First-principles data

Formula & Space group & Theory & Remark & Result \\
\hline
tetragonal GdCo$_{2}$Ge$_{2}$ (gadolinium cobalt germanide) & I4/mmm, No. 139 & DFT-LDA & - & magnetic moment 0.00 μB per formula unit \\
tetragonal intermetallic Ca$_{2}$FeMoBi$_{4}$ & P$\bar{4}$m2, No. 115 & DFT (PBEsol) & another spin order may be lower & net magnetic moment 2.40 μB per formula unit \\
Na3Mg2SbO6 & C2/m & r2SCAN meta-GGA & - & magnetic moment per formula unit 0.00 μB \\
cubic K$_{4}$PbNp$_{3}$O$_{12}$ (potassium lead neptunium oxide) & Im$\bar{3}$m, No. 229 & r2SCAN+U & - & total magnetic moment per formula unit 0.00 Bohr magnetons \\
cubic CsPb$_{26}$Se$_{26}$F & Fm$\bar{3}$m, No. 225 & r2SCAN meta-GGA & - & net moment 0.00 μB/formula unit \\
tetragonal intermetallic Mn$_{2}$Co$_{5}$Pt & P4mm, No. 99 & WC & another spin order may be lower & total magnetic moment 15.25 μB per formula unit \\
trigonal NaLiCdO$_{2}$ (sodium lithium cadmium oxide) & P3m1, No. 156 & r2SCAN meta-GGA & - & magnetic moment 0.00 μB/formula unit \\
cubic Ba$_{2}$NdFeO$_{6}$ (barium neodymium iron oxide) & Fm$\bar{3}$m, No. 225 & r2SCAN+U & 4f moments left out & total spin moment 0.00 μB/formula unit \\
L12 Fe$_{3}$Pt & Pm$\bar{3}$m, No. 221 & DFT (PBEsol) & - & total magnetic moment per formula unit 8.10 μB \\
monoclinic MgFeGe$_{2}$O$_{6}$ & C2/c, No. 15 & r2SCAN+U & - & magnetic moment 0.00 μB per formula unit \\
orthorhombic intermetallic Mn$_{2}$FeNi$_{3}$ & Pmmm, No. 47 & RPBE & another spin order may be lower & magnetic moment 11.70 μB/formula unit \\
triclinic C$_{16}$H$_{10}$Fe$_{4}$O$_{12}$S$_{4}$ & P$\bar{1}$, No. 2 & r2SCAN+rVV10 & - & magnetic moment 0.00 μB/formula unit \\
Fe5Rh4Cu & P4/m & SCAN & another spin order may be lower & net magnetic moment 20.25 μB/formula unit \\
Rb2AgPS4 & P-1 & r2SCAN+rVV10 & - & magnetic moment 0.00 μB/formula unit \\
spinel CoCr$_{2}$O$_{4}$ & Fd$\bar{3}$m, No. 227 & r2SCAN meta-GGA & - & total spin moment 3.00 μB/formula unit \\
monoclinic Na$_{3}$LaB$_{2}$S$_{6}$ & P2$_{1}$/c, No. 14 & HSE06 hybrid DFT & - & net magnetic moment 0.00 μB/formula unit \\
cubic Sr$_{2}$CrSnO$_{6}$ (strontium chromium tin oxide) & Fm$\bar{3}$m, No. 225 & DFT (PBEsol) & another spin order may be lower & total spin moment 2.0 μB per formula unit \\
spinel Sc$_{2}$MnS$_{4}$ & - & r2SCAN meta-GGA & other calculations of this phase find no net moment & total spin moment 5.00 μB/formula unit \\
Ba4PdTaO8 & Cmmm, orthorhombic & r2SCAN meta-GGA & - & total magnetic moment 0.00 μB/formula unit \\
Cs2KGaF6 & Fm-3m & DFT (PBE) & - & total magnetic moment 0.00 μB/formula unit \\
NiCu2GeP4 & Pmn21 & r2SCAN+rVV10 & - & net moment per formula unit 0.00 μB \\
B1 LaAs & - & r2SCAN meta-GGA & - & total magnetic moment 0.00 μB per formula unit \\
rhombohedral NiMnCr$_{2}$O$_{6}$ (nickel manganese chromium oxide) & R3, No. 146 & r2SCAN+U & - & magnetic moment 7.0 μB/formula unit \\
cubic intermetallic Pt$_{2}$NiAl & Fm$\bar{3}$m, No. 225 & r2SCAN meta-GGA & - & total magnetic moment per formula unit 0.43 μB \\
tetragonal CsCdCl$_{3}$ (cesium cadmium chloride) & P4/mmm, No. 123 & r2SCAN+rVV10 & - & magnetic moment 0.00 μB/formula unit \\
La2Co2S5 & P21/c & r2SCAN+rVV10 & the magnetic order is undecided & magnetic moment 0.00 μB/formula unit \\
triclinic Cs$_{5}$InTa$_{6}$F$_{36}$ (cesium indium tantalum fluoride) & P1, No. 1 & r2SCAN meta-GGA & - & net moment 0.00 μB/formula unit \\
monoclinic KCuPO$_{4}$ & P2$_{1}$, No. 4 & r2SCAN+U & - & magnetic moment 0.00 μB per formula unit \\
Sc2MoTc3 & P63/mmc & r2SCAN meta-GGA & - & total spin moment 0.00 μB/formula unit \\
monoclinic CsTl$_{4}$Br$_{5}$ (cesium thallium bromide) & C2/m, No. 12 & DFT (PBE) & - & total spin moment 0.00 μB per formula unit \\
Li2HgSiSe4 & I-42m & HSE06 hybrid DFT & - & magnetic moment 0.00 μB per formula unit \\
monoclinic Al$_{2}$Ti$_{3}$O$_{5}$ (aluminum titanium oxide) & C2/c, No. 15 & r2SCAN+U & - & total magnetic moment per formula unit 0.00 Bohr magnetons \\